| formula | space group | method | remark | magnetic moment [μB/formula unit] |
|---|---|---|---|---|
| Ba2NNbO5Ta | P4/nmm, #129 | DFT-r2SCAN | - | 0.00 |
| CeP2S7Tl2 | P21/c, #14 | PBE0 | - | 1.00 |
| antiperovskite CSc3Sn | - | DFT-PBE | - | 0.00 |
| YbMg(CO3)2 | R-3 | DFT-r2SCAN | - | 0.00 |
| OsGeSi | Cmce | DFT-r2SCAN | - | 0.00 |
| MnSe2 | Pa-3, #205 | DFT-HSE06 | other calculations of this phase find no net moment | 1.01 |
| CuSb2Tb | P4/nmm, #129 | MS-B86bl | other calculations of this phase find no net moment | 5.83 |
| BaGe2O5 | Cmce | r2SCAN+rVV10 | - | 0.00 |
| CsNaSb2 | C2221, #20 | HSEsol | - | 0.00 |
| CsF6HgMnRb | P42/mmc, #131 | LDA+U | another spin order may be lower | 5.00 |
| FeScSi | P-62m, #189 | DFT-r2SCAN | - | 0.00 |
| Al3BaErN4O3Si | P63mc, #186 | r2SCAN+rVV10 | 4f moments left out | 0.00 |
| B2Ni2Zr | I4/mmm, #139 | DFT-r2SCAN | - | 0.00 |
| AgSnU | P63/mmc, #194 | SCAN+rVV10 | another spin order may be lower | 3.19 |
| O6OsSr2 | P42/mnm, #136 | DFT-r2SCAN | - | 0.00 |
| Hg4Pd | Im-3m, #229 | r2SCAN+rVV10 | - | 0.00 |
| Sr2Mg2Cu3Zn12 | R-3m | DFT-r2SCAN | - | 0.00 |
| Al6FeGa2 | P-62m, #189 | WC | - | 0.35 |
| Ba3SrRhO6 | R-3c | DFT-r2SCAN | - | 1.00 |
| Cl7Ge2Li3 | P-1, #2 | r2SCAN+rVV10 | - | 0.00 |
| I2KTl | R-3m, #166 | DFT-HSE06 | - | 0.00 |
| BaCaSn | I4/mmm, #139 | DFT-r2SCAN | - | 0.00 |
| B4KO10Tl3Zn2 | P-1, #2 | DFT-r2SCAN | - | 0.00 |
| Mn2Fe5Pt | P4mm | DFT (LDA) | another spin order may be lower | 14.25 |